{"formula": "non-crystalline Al23.9Hf10.5Si6.1O40.5N19", "xc": "r²SCAN+rVV10", "remark": "a learned potential made the glass", "electronic dielectric constant": 3.81, "ε(0)": 11.9}
{"formula": "tetragonal CaNiGe", "sg": "P4/nmm", "xc": "DFT (r2SCAN)", "pressure shift rate of the highest-frequency vibrational mode [cm-1/GPa]": 4.6, "Grüneisen parameter γ_i of the highest-wavenumber mode": 1.33, "minimum Grüneisen coefficient of vibrational modes with wavenumbers of at least 50 cm-1": 1.0, "bulk modulus (K) [GPa]": 65}